Simulation summary

| formula | space group | case | functional | remark | result |
|---|---|---|---|---|---|
| Sr2Sc2O5 | P4/mmm | - | MACE-MPA-0+D3(BJ) (machine-learned potential) | - | lowest zone-center optical phonon frequency (negative if imaginary) -51.92 1/cm |
| BaScCuTe3 | Cmcm | - | PBEsol | - | lowest zone-center optical phonon frequency (negative if imaginary) 40.44 1/cm |
| ordered Mg0.75Hg0.25S | P-43m | at 2 GPa | r²SCAN | - | lowest zone-center optical phonon frequency (negative if imaginary) 52.72 1/cm; directionally averaged lattice thermal conductivity κL at 300 K 5.049 W m⁻¹ K⁻¹; lattice thermal conductivity (κxx + κyy + κzz)/3 at 300 K with one isotope per element 5.150 W m⁻¹ K⁻¹ |
| K3LiO2 | Ibam | - | SevenNet-l3i5 (machine-learned potential) | - | lowest zone-center optical phonon frequency (negative if imaginary) 10.47 1/cm |
| OsRuFe2P8 | C2/m | +2% uniaxial strain along [001], other dimensions held | SevenNet-0+D3(BJ) (machine-learned potential) | - | lowest zone-center optical phonon frequency (negative if imaginary) -156.9 1/cm |
| HfTaAg | P4/nmm | - | MACE-MPA-0 (machine-learned potential) | - | lowest zone-center optical phonon frequency (negative if imaginary) 64.08 1/cm |
| GeSi10C | P3m1 | -0.75% biaxial strain in the (11-20) plane | r²SCAN | - | lowest zone-center optical phonon frequency (negative if imaginary) 69.56 1/cm |
| YIn2ScO6 | P1 | - | SevenNet-0 (machine-learned potential) | - | lowest zone-center optical phonon frequency (negative if imaginary) 90.67 1/cm |
| Pt2AgAu5 | I4/mmm | - | PBEsol | - | lowest zone-center optical phonon frequency (negative if imaginary) 59.58 1/cm |
| ordered LaAl0.25Ga0.75 | Cm | +2% biaxial strain in the (001) plane, other dimensions held | PBEsol | - | lowest zone-center optical phonon frequency (negative if imaginary) 59.96 1/cm |
| CeOBr | P4/nmm | - | PBEsol+U | doubtful: the run may have ended in a false, metastable or unconverged electronic or spin state | lowest zone-center optical phonon frequency (negative if imaginary) 76.38 1/cm |
| IrNiPb4 | P4/mmm | - | HISS | - | lowest zone-center optical phonon frequency (negative if imaginary) 40.16 1/cm |
| 2H-niobium disulphide | P63/mmc | -2.4% biaxial strain in the (0001) plane | BEEF-vdW | - | lowest zone-center optical phonon frequency (negative if imaginary) 15.26 1/cm |
| TiMo2Si2C5 | R3m | - | PET-OMAD-S (machine-learned potential) | - | lowest zone-center optical phonon frequency (negative if imaginary) 32.45 1/cm |
| Sn3Ge2Si7 | P3m1 | - | PET-OMat-S (machine-learned potential) | - | lowest zone-center optical phonon frequency (negative if imaginary) 41.53 1/cm |
| LaAlCl6 | Fm-3m | - | r²SCAN | - | lowest zone-center optical phonon frequency (negative if imaginary) -45.97 1/cm |